DFT results

When a defect pair of a Fe-for-Ga substitution and a S-for-O substitution (Fe_Ga–S_O) in β-Ga2O3 [C2/m] is calculated with hybrid DFT (HSE06) (remark: Fe_Ga–S_O(+6) may not be converged; the host may rearrange around Fe_Ga–S_O(+6); shallow levels aren't counted), the most positive stable charge state is 6 e.

We ran hybrid DFT (HSE06) on the S–vacancy pair (S_Si–V_Si) in diamond cubic Si (remark: shallow levels aren't counted) and found that its most positive stable charge state is 1 e and its lowest stable q is -1 e.

When a defect pair of an Al-for-Y substitution and a N-for-O substitution (Al_Y–N_O) in bixbyite Y2O3 is calculated with hybrid DFT (HSE06) (remark: shallow levels aren't counted), the most positive stable charge state is 4 e and the lowest stable q is -1 e.

We ran hybrid DFT (HSE06) on a beryllium divacancy (V_Be–V_Be) in α-BeO (remark: v_Be–v_Be(+2) can rearrange into a lower defect; v_Be–v_Be can rearrange into a lower defect; shallow levels aren't counted) and found that its most positive stable charge state is 2 e.

We ran hybrid DFT (HSE06) on Ga on Sn's site next to N on O's site in α-SnO [P4/nmm] (remark: shallow levels aren't counted) and found that its most positive stable charge state is 0 e and its lowest stable q is -2 e.

When a defect pair of As on the Ga site and a Si-for-Ga substitution (As_Ga–Si_Ga) in ZB GaAs is calculated with hybrid DFT (HSE06) (remark: shallow levels aren't counted), the most positive stable charge state is 3 e and the lowest stable q is 1 e.

We ran hybrid DFT (HSE06) on a defect pair of a N-for-O substitution and a N-for-O substitution (N_O–N_O) in quartz-type GeO2 (remark: the host may rearrange around N_O–N_O(+2); shallow levels aren't counted) and found that its most positive stable charge state is 2 e.

When a defect pair of H in an interstitial position and H in an interstitial position (H_i–H_i) in cuprite (Cu2O) is calculated with hybrid DFT (HSE06) (remark: shallow levels aren't counted), the most positive stable charge state is 1 e.

When a Mg-for-Ti substitution (Mg_Ti) in anatase TiO2 is calculated with hybrid DFT (HSE06) (remark: the host may rearrange around Mg_Ti(+2); shallow levels aren't counted), the most positive stable charge state is 2 e.

When Sc on Mg's site next to a vacancy of O in MgO [Fm-3m] is calculated with hybrid DFT (HSE06) (remark: shallow levels aren't counted), the most positive stable charge state is 3 e and the lowest stable q is 0 e.

When an As-for-N substitution (As_N) in hexagonal GaN is calculated with hybrid DFT (HSE06) (remark: shallow levels aren't counted), the most positive stable charge state is 1 e and the lowest stable q is 0 e.

When In on Hf's site next to Si on Hf's site in monoclinic HfO2 [P21/c] is calculated with hybrid DFT (HSE06) (remark: the host may rearrange around In_Hf–Si_Hf(+2); shallow levels aren't counted), the most positive stable charge state is 2 e.

When a defect pair of an Al-for-Si substitution and an O monovacancy (Al_Si–V_O) in hafnon (HfSiO4) is calculated with hybrid DFT (HSE06) (remark: shallow levels aren't counted), the most positive stable charge state is 2 e and the lowest stable q is -3 e.

We ran hybrid DFT (HSE06) on Ga on Cd's site next to a vacancy of Te in zinc-blende CdTe [F-43m] (remark: shallow levels aren't counted) and found that its most positive stable charge state is 3 e and its lowest stable q is -1 e.

When a defect pair of substitutional Be and substitutional Ge (Be_C–Ge_C) in diamond (C) is calculated with hybrid DFT (HSE06) (remark: shallow levels aren't counted), the most positive stable charge state is 0 e and the lowest stable q is -2 e.

We ran hybrid DFT (HSE06) on a vacancy of Ga next to interstitial H in zinc-blende GaP [F-43m] (remark: shallow levels aren't counted) and found that its most positive stable charge state is 0 e and its lowest stable q is -2 e.

We ran hybrid DFT (HSE06) on a Zn-for-In substitution (Zn_In) in c-In2O3 (remark: the host may rearrange around Zn_In(+1); shallow levels aren't counted) and found that its most positive stable charge state is 1 e.

We ran hybrid DFT (HSE06) on a defect pair of a Zr-for-Sc substitution and a Sc monovacancy (Zr_Sc–V_Sc) in cubic Sc2O3 [Ia-3] (remark: the host may rearrange around Zr_Sc–v_Sc(+2); shallow levels aren't counted) and found that its most positive stable charge state is 2 e.

When a defect pair of a B-for-Al substitution and a Hf-for-Al substitution (B_Al–Hf_Al) in 2H-AlN is calculated with hybrid DFT (HSE06) (remark: shallow levels aren't counted), the most positive stable charge state is 2 e and the lowest stable q is -1 e.